Simulation summary

| Crystal | Space group | Functional | Volume of the unit cell (hexagonal axes, 12 atoms) [Å³] | Volume per atom [Å³] |
|---|---|---|---|---|
| LaGdO2 | R-3m | r²SCAN+rVV10 | 188.8 | 15.73 |